HSE06 with spin-orbit coupling predicts that orthorhombic Mg2O4Pt in #74 has an electron density-of-states effective mass on the n side of 1.16 m0 and a theoretical Eg^dir − Eg of 0.00 eV.